NaGaGe2O6 clinopyroxene / r²SCAN / shear modulus: 53 GPa / Young's modulus: 135 GPa
ReTe2Cl12 (P-1) / r2SCAN+rVV10 / shear modulus: 7 GPa / Young's modulus: 17 GPa
Na3Cu4O8 (C2/m, #12) / r²SCAN / shear modulus: 33 GPa / Young's modulus: 84 GPa
La3Rh2Pt7 (R-3m, #166) / r²SCAN / shear modulus: 55.3 GPa / Young's modulus: 150 GPa / Poisson ratio: 0.35 / density: 14.4 g/cm³ / hydrostatic bulk modulus: 169 GPa / universal anisotropy index: 0.66
sodium rhodanide (Pnma, #62) / r²SCAN / shear modulus: 8 GPa / Young's modulus: 21 GPa
Li2SnF6 (P42/mnm) / r²SCAN / shear modulus: 30.9 GPa / Young's modulus: 78.1 GPa / Poisson ratio: 0.26 / density: 4.07 g/cm³ / hydrostatic bulk modulus: 54.9 GPa / universal anisotropy index: 0.64
Nd3SbTe2 (Immm, #71) / r2SCAN+rVV10 / shear modulus: 31 GPa / Young's modulus: 80 GPa
Ta5Nb4Rh2 (C2/m, #12) / r²SCAN / shear modulus: 70.3 GPa / Young's modulus: 190 GPa / Poisson ratio: 0.35 / density: 13 g/cm³ / hydrostatic bulk modulus: 211 GPa / universal anisotropy index: 0.09
ordered Ga0.5Al0.5N (R3m, #160) / r²SCAN / shear modulus: 121 GPa / Young's modulus: 304 GPa
BaYAuTe3 (Cmcm, #63) / r2SCAN+rVV10 / shear modulus: 19.0 GPa / Young's modulus: 49.6 GPa / Poisson ratio: 0.31 / density: 7.06 g/cm³ / hydrostatic bulk modulus: 42.5 GPa / universal anisotropy index: 1.2
ZrMnRu2 (P4/mmm, #123) / r²SCAN / shear modulus: 98.1 GPa / Young's modulus: 251 GPa / Poisson ratio: 0.28 / density: 9.36 g/cm³ / hydrostatic bulk modulus: 191 GPa / universal anisotropy index: 0.07
monoclinic zinc molybdate / r2SCAN+U / shear modulus: 40 GPa / Young's modulus: 110 GPa
MnNi3Ga (C2/c, #15) / r²SCAN / shear modulus: 60.5 GPa / Young's modulus: 163 GPa / Poisson ratio: 0.34 / density: 8.61 g/cm³ / hydrostatic bulk modulus: 174 GPa / universal anisotropy index: 5.4
Bi4As2Se3 (P-3m1, #164) / r²SCAN / shear modulus: 20 GPa / Young's modulus: 50 GPa
C15H9BrN2O (P-1, #2) / r2SCAN+rVV10 / shear modulus: 5.8 GPa / Young's modulus: 15.1 GPa / Poisson ratio: 0.31 / density: 1.72 g/cm³ / hydrostatic bulk modulus: 11.3 GPa / universal anisotropy index: 6.2
LaMn2GeSi (I4mm, #107) / r²SCAN / shear modulus: 62 GPa / Young's modulus: 149 GPa
Hf2Ni2InBi (I-42d, #122) / r²SCAN / shear modulus: 74.8 GPa / Young's modulus: 188 GPa / Poisson ratio: 0.25 / density: 11.4 g/cm³ / hydrostatic bulk modulus: 127 GPa / universal anisotropy index: 0.05
Ti3Co2Au (P4/mmm, #123) / r²SCAN / shear modulus: 62.1 GPa / Young's modulus: 164 GPa / Poisson ratio: 0.32 / density: 8.74 g/cm³ / hydrostatic bulk modulus: 154 GPa / universal anisotropy index: 0.55
sodium hexafluorophosphate (Fm-3m, #225) / r²SCAN / shear modulus: 11.2 GPa / Young's modulus: 29.5 GPa / Poisson ratio: 0.32 / density: 2.39 g/cm³ / hydrostatic bulk modulus: 26.9 GPa / universal anisotropy index: 6.1 [experiment: density = 2.505 g/cm³ (cubic)]
YZr3N4 (Pm-3m, #221) / r²SCAN / shear modulus: 161 GPa / Young's modulus: 395 GPa
CsHoS2 (R-3m, #166) / r2SCAN+rVV10 / shear modulus: 29.9 GPa / Young's modulus: 74.5 GPa / Poisson ratio: 0.25 / density: 5.33 g/cm³ / hydrostatic bulk modulus: 48.9 GPa / universal anisotropy index: 0.64
Sc12Ni6Zn (Im-3) / r²SCAN / shear modulus: 31.5 GPa / Young's modulus: 83.4 GPa / Poisson ratio: 0.32 / density: 4.43 g/cm³ / hydrostatic bulk modulus: 78.9 GPa / universal anisotropy index: 0.01
Ba2Mn5N5 (I4/m, #87) / r²SCAN / shear modulus: 30 GPa / Young's modulus: 78 GPa
Mn2N (P42/mnm) / r²SCAN / shear modulus: 67.5 GPa / Young's modulus: 171 GPa / Poisson ratio: 0.27 / density: 6.03 g/cm³ / hydrostatic bulk modulus: 124 GPa / universal anisotropy index: 2.3 [experiment: Mn2N (phase not stated): density = 6.572 g/cm³ (X-ray density)]